## AgZnGaS3 (Cm, #8)
r²SCAN results
static k value: 9.0

## Ca3Mg2Ga (Cmmm, #65)
r²SCAN results
N(E_F): 0.61 per eV per atom

## ordered Cd0.2Zn0.8S0.4Te0.6 (R3m, #160)
r²SCAN results
mean atomic volume: 26.1 A^3/atom

## BaSrGaGe (Amm2, #38)
r²SCAN results
formation energy: -0.62 eV/atom

## ordered SbSeI0.25Cl0.75 (Cm, #8)
HSE06+D3(BJ) results
mean atomic volume: 28.1 A^3/atom

## Yb2AmNbO6 (Pc, #7)
r²SCAN results
product of resistivity and electron mean free path along the least favourable axis: 415 ×10⁻¹⁶ Ω m²
current spin polarization: 100 %

## Sr2Co(CO3)F5 (P21/c)
r²SCAN with spin–orbit coupling results
VB spin splitting: 0.00 meV
spin-splitting parameter α of the valence band: 0.00 eV Å
spin splitting Δ_CB: 0.00 meV
coefficient α of the linear-in-k spin splitting in the conduction band: 0.00 eV Å

## full-Heusler Co2CrAl
r²SCAN, with independent particles results
thin-film extinction coefficient (k) at λ = 365 nm: 4.32
film RI at 365 nm: 2.05

## TmCo2Si2 (I4/mmm)
r²SCAN results
R(450 nm): 40 %
R(550 nm): 43 %
R(633 nm): 51 %
R(650 nm): 52 %

## ordered Si1.5Ge0.5C3 (Cm, #8)
MACE-MPA-0 (machine-learned potential) results
remark: doubtful: it relaxed to a cell whose proportions differ from the given one's by over 8%
transverse elastic wave velocity in the polycrystal: 4.351 km s⁻¹
elastic Debye temperature θ_D: 673.6 K

## LaSiF7 (P21/m, #11)
r²SCAN results
d_NN(Si–F): 1.68 Å
d_NN(La–F): 2.35 Å

## YbBr3 (C2/m, #12)
r²SCAN+rVV10 results
m_e*: 10.00 m_0